Computed values

With r²SCAN+rVV10, we obtain for Ge0.31Sb0.14Se0.55 glass (remark: a learned potential made the glass; this method failed its lab check; its conductivities tend to be low) an Allen–Feldman thermal conductivity κ_AF at 300 K of 0.180 W m⁻¹ K⁻¹ and a thermal diffusivity at 300 K of 0.129 mm²/s.
Calculations on amorphous Ge12As7S81 with r²SCAN+rVV10 (remark: a learned potential made the glass; this method failed its lab check; its conductivities tend to be low) yield an Allen–Feldman thermal conductivity κ_AF at 300 K of 0.167 W m⁻¹ K⁻¹ and a thermal diffusivity at 300 K of 0.125 mm²/s.
Calculations on amorphous TiZrO$_x$ (Ti:Zr = 84:16) with r²SCAN+rVV10 (remark: a learned potential made the glass; this method failed its lab check; its conductivities tend to be low) yield an Allen–Feldman thermal conductivity κ_AF at 300 K of 1.21 W m⁻¹ K⁻¹ and a thermal diffusivity at 300 K of 0.449 mm²/s.
Calculations on amorphous Ti56Nb44 oxide with r²SCAN+rVV10 (remark: a learned potential made the glass; this method failed its lab check; its conductivities tend to be low) yield an Allen–Feldman thermal conductivity κ_AF at 300 K of 0.933 W m⁻¹ K⁻¹ and a thermal diffusivity at 300 K of 0.394 mm²/s.
Calculations on Hf0.7Zn0.3O1.7 glass with r²SCAN+rVV10 (remark: a learned potential made the glass; this method failed its lab check; its conductivities tend to be low) yield an Allen–Feldman thermal conductivity κ_AF at 300 K of 0.838 W m⁻¹ K⁻¹ and a thermal diffusivity at 300 K of 0.319 mm²/s.
Calculations on La0.6Al0.21Hf0.19O1.595 glass with r²SCAN+rVV10 (remark: a learned potential made the glass; this method failed its lab check; its conductivities tend to be low) yield an Allen–Feldman thermal conductivity κ_AF at 300 K of 0.734 W m⁻¹ K⁻¹ and a thermal diffusivity at 300 K of 0.335 mm²/s.
With r²SCAN+rVV10, we obtain for C-B-H-N glass (19 at.% B, 12 at.% H and 8 at.% N, balance C, 2.647 g/cm3) (remark: a learned potential made the glass; the glass is under strong stress; this method failed its lab check; its conductivities tend to be low) an Allen–Feldman thermal conductivity κ_AF at 300 K of 1.84 W m⁻¹ K⁻¹ and a thermal diffusivity at 300 K of 0.861 mm²/s.
With r²SCAN+rVV10, we obtain for Al0.51Mg0.49O1.255 glass (remark: a learned potential made the glass; this method failed its lab check; its conductivities tend to be low) an Allen–Feldman thermal conductivity κ_AF at 300 K of 1.49 W m⁻¹ K⁻¹ and a thermal diffusivity at 300 K of 0.592 mm²/s.
With r²SCAN+rVV10, we obtain for amorphous Si50Ti25Zr25 oxide (remark: a learned potential made the glass; this method failed its lab check; its conductivities tend to be low) an Allen–Feldman thermal conductivity κ_AF at 300 K of 0.797 W m⁻¹ K⁻¹ and a thermal diffusivity at 300 K of 0.392 mm²/s.
Calculations on Ta0.8Hf0.2O2.4 glass with r²SCAN+rVV10 (remark: a learned potential made the glass; this method failed its lab check; its conductivities tend to be low) yield an Allen–Feldman thermal conductivity κ_AF at 300 K of 0.671 W m⁻¹ K⁻¹ and a thermal diffusivity at 300 K of 0.298 mm²/s.
Calculations on Al0.79Nb0.21O1.71 glass with r²SCAN+rVV10 (remark: a learned potential made the glass; this method failed its lab check; its conductivities tend to be low) yield an Allen–Feldman thermal conductivity κ_AF at 300 K of 1.26 W m⁻¹ K⁻¹ and a thermal diffusivity at 300 K of 0.511 mm²/s.
Calculations on In0.51Ge0.29W0.2O1.945 glass with r²SCAN+rVV10 (remark: a learned potential made the glass; this method failed its lab check; its conductivities tend to be low) yield an Allen–Feldman thermal conductivity κ_AF at 300 K of 0.635 W m⁻¹ K⁻¹ and a thermal diffusivity at 300 K of 0.274 mm²/s.